| Crystal | Space group | Functional | Result |
|---|---|---|---|
| FeCr<sub>8</sub>Mo<sub>7</sub>F<sub>48</sub> | R-3 | r2SCAN+U | unit cell volume (hexagonal axes, Z = 3) 2450 Å³ |
| Bi<sub>2</sub>Te<sub>3</sub> (dibismuth tritelluride) | P-31c | optB86b-vdW | unit cell volume (Z = 14) 2552 Å³ |
| Na<sub>2</sub>CaTl | P4mm | r2SCAN+rVV10 | unit cell volume 261.6 Å³; number of atoms in the cell 8 |
| RaMg<sub>2</sub>S<sub>2</sub>O | Immm | DFT (r2SCAN) | unit cell volume 251.5 Å³; number of atoms in the cell 12 |
| HfTiCN | R3m | r2SCAN+rVV10 | unit cell volume (hexagonal axes, Z = 3) 130.9 Å³ |
| ZnSiO<sub>3</sub> (zinc metasilicate) | Amm2 | DFT (r2SCAN) | unit cell volume (Z = 2) 129.9 Å³ |
| Cu<sub>3</sub>PO<sub>4</sub> (cuprous phosphate) | P-3m1 | r2SCAN+D3(BJ) | unit cell volume 176.1 Å³; number of atoms in the cell 16 |
| AuTaSe | Pnma | r2SCAN+rVV10 | unit cell volume (Z = 4) 256.6 Å³; volume per atom 21.38 Å³ |
| Li<sub>2</sub>AgUBr<sub>8</sub> | P-1 | r2SCAN+U | unit cell volume 383.8 Å³; number of atoms in the cell 12; volume per atom 31.98 Å³ |
| Sc<sub>4</sub>Ti<sub>3</sub>WN<sub>8</sub> | R-3m | DFT (r2SCAN) | unit cell volume (hexagonal axes) 495.4 Å³; number of atoms in the cell 48 |
| Cd<sub>3</sub>F<sub>2</sub>Br<sub>4</sub> | I4/mmm | DFT (PBE) | unit cell volume 568.3 Å³; number of formula units Z 2 |
| NaZr<sub>3</sub>O<sub>2</sub>N<sub>2</sub> | P6<sub>3</sub>/mmc | DFT (r2SCAN) | unit cell volume 194.7 Å³; number of formula units Z 2; volume per atom 12.17 Å³ |
| InSbSSe2 | P3m1 | rVV10 | unit cell volume 132.5 Å³; number of atoms in the cell 5 |
| Li<sub>13</sub>Co<sub>8</sub>Ni<sub>8</sub>H<sub>15</sub> | I4/mmm | DFT (r2SCAN) | unit cell volume (Z = 2) 765.6 Å³ |
| Cu<sub>3</sub>In<sub>2</sub>ScO<sub>6</sub> | C2/m | DFT (PBE) | unit cell volume (24 atoms) 336.3 Å³; volume per atom 14.01 Å³ |
| Rh2Sb | Fm-3m | DFT (r2SCAN) | unit cell volume (12 atoms) 215.8 Å³; volume per atom 17.98 Å³ |